Simulation summary

According to DFT (r2SCAN), Mg$_2$Ni$_3$Ga in P6$_3$/mmc has a real part of the dielectric function at 633 nm of -10 and an imaginary relative permittivity (2nk) at 633 nm of 16. At the DFT (r2SCAN) level, the (110) Zr$_2$Ni$_2$GaSb surface in I$\bar{4}$2d (film thickness 8.4 Å) shows a work function φ of 3.9 eV. According to r2SCAN+rVV10, Pnma LaGaO$_3$ (100)/P$\bar{4}$3m Cu$_3$TaSe$_4$ (110) has a work per unit area to separate the interface into two free surfaces of 0.99 J/m2, a shortest nearest-neighbor distance across the interface of 1.97 Å and a potential step due to the interface dipole of -1.63 eV. According to hybrid DFT (HSE06), SbB$_3$O$_6$ in C2 has an optical permittivity ε$_{opt}$ of 3.16, a real part of the refractive index of 1.78, a birefringence δ of 0.190, a reflectivity below the band gap of 0.078 and an α$_e$ of 11.0 Å³ per formula unit.